Formula  Space group  Theory  Result
Y3CP  C2/m  r2SCAN  unit cell volume 471.2 Å³; number of atoms in the cell 20
GdAgSi  P-6m2  r2SCAN  unit cell volume (3 atoms) 62.70 Å³; volume per atom 20.90 Å³
Mo2WHfN4  P2/m  PBE  unit cell volume 84.37 Å³; number of atoms in the cell 8
Be3FeMo2Ta6  P-3m1  r2SCAN  unit cell volume (12 atoms) 180.6 Å³; volume per atom 15.05 Å³
GaSbSe  Pm  r2SCAN  unit cell volume (6 atoms) 174.6 Å³
Ru2LaSrGe2  P4mm  PBEsol  unit cell volume (6 atoms) 132.1 Å³
CsPO2N2H4  P43212  r2SCAN  unit cell volume (40 atoms) 485.2 Å³
CuFeTa2  P4/mmm  r2SCAN  unit cell volume (4 atoms) 58.51 Å³; volume per atom 14.63 Å³
Ni6FeO7  R-3  r²SCAN+U  unit cell volume (hexagonal axes, Z = 3) 390.6 Å³
SnMg2GeN4  Pc  HSE06  unit cell volume 203.8 Å³; number of formula units Z 2
Sr16Ge7RuO32  P1  r²SCANh  unit cell volume (Z = 1) 834.4 Å³
Ti7MnPb8O24  P4mm  r2SCAN  unit cell volume (Z = 1) 514.8 Å³; volume per atom 12.87 Å³